Computed values

- LaInO (P4/nmm, #129): r2SCAN+rVV10 cell volume (Z = 2) 141.1 Å³, volume per atom 23.52 Å³
- magnesium perchlorate (Mg(ClO4)2) (P-1, #2): r2SCAN+rVV10 unit cell volume (Z = 2) 271.5 Å³
- Nb3TiGe2Sn2 (P3m1): OFR2 unit-cell volume (8 atoms) 155.0 Å³
- A15 V3Sn (Pm-3n, #223): PBE0 unit cell volume 131.7 Å³, number of atoms in the cell 8
- ordered Mg0.5Hg0.5Se (C2/m, #12): PET-MAD-S 1.6 (machine-learned potential) volume of the conventional unit cell (8 atoms) 207.3 Å³, volume per atom 25.91 Å³
- Rb2AuBr3Cl (Amm2, #38): HSE06 volume of the unit cell (Z = 2) 528.8 Å³
- CuInSTe (R3m, #160): rSCAN unit-cell volume (hexagonal axes) 310.6 Å³, number of atoms in the cell 12, volume per atom 25.88 Å³
- Al6PAs5 (C2, #5): HSE06 volume of the unit cell 540.2 Å³, number of atoms in the cell 24
- SnPbTi2O6 (P4mm, #99): OFR2 unit cell volume 130.1 Å³, number of atoms in the cell 10
- GeSn2N4 (P21/m, #11): PBEsol unit cell volume 212.1 Å³, number of atoms in the cell 14
- NbZn2Al (P4/mmm, #123): r²SCAN unit cell volume (Z = 1) 60.08 Å³
- MgHgO2 (P63/mmc, #194): MS0 unit cell volume 107.0 Å³, number of formula units Z 2, volume per atom 13.38 Å³
- Cu3SbSe3 (R-3, #148): r²SCAN unit cell volume (hexagonal axes, 42 atoms) 900.1 Å³
- ZrPdSi2 (Pmc21, #26): PBEsol cell volume 127.5 Å³, number of formula units Z 2, volume per atom 15.94 Å³
- Na2Al2S3Se (C2, #5): PBEsol cell volume V 369.2 Å³, number of formula units Z 2
- CaNb2S6 (P21/c, #14): r²SCAN unit cell volume (Z = 6) 1102 Å³